Ba2Au4ZnGaIn2 (C222) / AM05 / unit cell volume 487.1 Å³ / number of formula units Z 2
OsTeS (P213) / r²SCAN / conventional cell volume 222.2 Å³ / number of atoms in the cell 12 / volume per atom 18.52 Å³
Ni2AgAu (P2/m) / r²SCAN / volume of the conventional unit cell 56.87 Å³ / number of atoms in the cell 4
Li2AlGaSeTe3 (P1) / PBEsol / volume of the conventional unit cell 222.4 Å³ / number of formula units Z 1 / volume per atom 27.80 Å³
Ta2TiVO8 (Cm) / SevenNet-l3i5 (machine-learned potential) / unit-cell volume (24 atoms) 323.5 Å³
La3Ge (P42/n) / PBEsol / unit cell volume (32 atoms) 949.4 Å³
sodium iodide (Fm-3m) / r2SCAN+rVV10 / conventional cell volume (Z = 4) 261.7 Å³
DyHTe (P-6m2) / PBE / unit cell volume (Z = 1) 58.41 Å³ / volume per atom 19.47 Å³
LaGaN2 (P21/c) / PBE / conventional cell volume (16 atoms) 249.3 Å³ / volume per atom 15.58 Å³
Hg3ZnTe4 (Amm2) / PBEsol / unit-cell volume 526.2 Å³ / number of atoms in the cell 16
NiAl2 (Immm) / MACE-MPA-0 (machine-learned potential) / cell volume V 79.81 Å³ / number of atoms in the cell 6
trinickel carbide (R-3c) / PET-OMat-S (machine-learned potential) / cell volume V (hexagonal axes, Z = 6) 235.2 Å³ / volume per atom 9.802 Å³
Cd4ZnS2Te3 (R3m) / LDA / unit-cell volume (hexagonal axes, 30 atoms) 853.9 Å³ / volume per atom 28.46 Å³
caustic potash (P21/c) / PBE0 / volume of the unit cell (12 atoms) 169.3 Å³ / volume per atom 14.11 Å³
YSc4Zn5 (P4/mmm) / r²SCAN / volume of the conventional unit cell (Z = 1) 192.7 Å³ / volume per atom 19.27 Å³
RhCoAl2 (C2/m) / r²SCAN (remark: not the ground state; doubtful) / conventional cell volume (8 atoms) 105.0 Å³ / volume per atom 13.13 Å³